DFT results

BaEr2CoO5 in #71 / r2SCAN+U / bulk modulus: 149 GPa
Cu2Al7 in P-31m / PET-OMat-S (machine-learned potential) / bulk modulus: 96 GPa
Sr2ScNbO6 in #12 / GGA-PBEsol / bulk modulus: 160 GPa
Ba4Gd3Y5O15 in #6 / r²SCAN / bulk modulus: 114 GPa
YThO3I in #164 / r²SCAN / bulk modulus: 41 GPa
CuBe2GaS4 in #121 / r²SCAN / bulk modulus: 92 GPa
Tb2Rh3Si5 in #15 / r²SCAN / bulk modulus: 158 GPa
NbCd3 in #221 / r²SCAN / bulk modulus: 105 GPa
AgSn2GeAs4 in #121 / r2SCAN+rVV10 / bulk modulus: 56 GPa
La3Mg7In4 in #71 / r2SCAN+rVV10 / bulk modulus: 46 GPa
luzonite-type InGa3P4 in P-43m / r²SCAN / bulk modulus: 82 GPa
SrLa3Ti4O12 in #1 / r2SCAN+U / bulk modulus: 168 GPa
CoU2O6 in #150 / r2SCAN+U / bulk modulus: 151 GPa
Ba4Ga3Ge in #25 / r²SCAN / bulk modulus: 25 GPa
Cu2C2N3H2Br2 in #15 / r²SCAN / bulk modulus: 28 GPa
Pt3Cu7 in #12 / r²SCAN / bulk modulus: 195 GPa